DFT results

| compound | symmetry | functional | result |
|---|---|---|---|
| InCuSiTe4 | I-4 | HSE06 hybrid DFT | cell volume V (Z = 2) 446.2 Å³ |
| AuSrAs | P6_3/mmc | MACE-MPA-0 (machine-learned potential) | cell volume V (Z = 2) 152.5 Å³ |
| Mo2SrBaO8 | I-4 | HSE06 hybrid DFT | cell volume V (24 atoms) 379.7 Å³ |
| ZrSeS | P2/m | r2SCAN+rVV10 | cell volume V 581.4 Å³; number of formula units Z 6 |
| Hf6CO | P-31c | r2SCAN meta-GGA | cell volume V 282.9 Å³; number of formula units Z 2 |
| B2 LuIr | Pm-3m | HSE06 hybrid DFT | cell volume V (Z = 1) 37.36 Å³ |
| In4Al2N5Sb | Cm | r2SCAN meta-GGA | cell volume V (24 atoms) 407.0 Å³; volume per atom 16.96 Å³ |
| CoPdPt3 | C2/m | r2SCAN meta-GGA | cell volume V (20 atoms) 291.8 Å³; volume per atom 14.59 Å³ |
| Cu2Tl2Cl3Br3 | Cm | PET-OMat-S (machine-learned potential) | cell volume V 561.1 Å³; number of formula units Z 2 |
| FeTiO3 | R3m | SevenNet-0 (machine-learned potential) | cell volume V (hexagonal axes, 15 atoms) 237.6 Å³ |
| CdYNaN2 | P-4m2 | GGA-PBEsol | cell volume V 98.38 Å³; number of atoms in the cell 5; volume per atom 19.68 Å³ |
| HfSrO3 | Cmcm | r2SCAN meta-GGA | cell volume V 418.5 Å³; number of formula units Z 4 |
| bcc Fe | Im-3m | GGA-PBEsol | cell volume V (2 atoms) 22.01 Å³; volume per atom 11.01 Å³ |
| PbCo2LaSi | I4mm | r2SCAN+rVV10 | cell volume V 186.2 Å³; number of formula units Z 2; volume per atom 18.62 Å³ |
| VMnZnAl9 | P-6m2 | SevenNet-0 (machine-learned potential) | cell volume V 186.2 Å³; number of formula units Z 1 |
| Li2RbCsSiO4 | P-1 | r2SCAN meta-GGA | cell volume V (18 atoms) 267.9 Å³ |